First-principles data

Q: What does r²SCAN give for tetragonal Mn2IrRh2PtAl2 (I-4)?
A: The unit cell volume (32 atoms) is 442.6 Å³ and the volume per atom is 13.83 Å³.

Q: What does optB86b-vdW give for orthorhombic SmCrO3?
A: The unit cell volume is 224.8 Å³, the number of atoms in the cell is 20 and the volume per atom is 11.24 Å³.

Task: estimate the PET-OMat-S (machine-learned potential) result for Pt3NiAl4 (R3).
Answer: unit cell volume (hexagonal axes) 342.7 Å³, number of formula units Z 3 and volume per atom 14.28 Å³

Q: What does r²SCAN+rVV10 give for rhombohedral Sb4Te2S (R-3m)?
A: The unit cell volume (hexagonal axes) is 638.8 Å³, the number of formula units Z is 3 and the volume per atom is 30.42 Å³.

Task: estimate the rev-vdW-DF2 result for rhombohedral Ge5Se6 (R-3m).
Answer: unit cell volume (hexagonal axes, 33 atoms) 746.0 Å³

Task: estimate the r²SCAN result for cubic MgYCu4 (F-43m).
Answer: unit cell volume (24 atoms) 369.2 Å³

Q: What does GGA-PBEsol give for orthorhombic CuAuTe (Cmcm)?
A: The unit cell volume is 260.3 Å³ and the number of atoms in the cell is 12.

Q: What does r²SCAN+rVV10 give for tetragonal Ge2SiP4 (P-42m)?
A: The unit cell volume is 137.1 Å³ and the number of atoms in the cell is 7.

Task: estimate the r²SCAN result for tetragonal Sc5IrPd2 (I4/mcm).
Answer: unit cell volume 633.9 Å³ and number of atoms in the cell 32

Task: estimate the PET-OMat-S+D3(BJ) (machine-learned potential) result for monoclinic Mg3Cd2HgTe6 (Cm).
Answer: unit cell volume 814.4 Å³, number of atoms in the cell 24 and volume per atom 33.93 Å³

Task: estimate the r²SCAN result for defect chalcopyrite CdAl2Te4.
Answer: unit cell volume 462.8 Å³ and number of atoms in the cell 14

Q: What does r²SCAN give for tetragonal Li5PTe (P4/mmm)?
A: The unit cell volume (7 atoms) is 119.5 Å³.

Task: estimate the HSE result for rhombohedral Cu3AlS3 (R-3).
Answer: unit cell volume (hexagonal axes, Z = 6) 655.2 Å³

Task: estimate the MACE-MPA-0 (machine-learned potential) result for Cs2Zn3N2O (P6/mmm).
Answer: unit cell volume (8 atoms) 234.7 Å³ and volume per atom 29.34 Å³

Q: What does r²SCAN give for InAs (P63/mmc)?
A: The unit cell volume (4 atoms) is 93.29 Å³.

Task: estimate the r²SCAN result for Cu3Au-type Pt3Sn.
Answer: unit cell volume 65.43 Å³ and number of formula units Z 1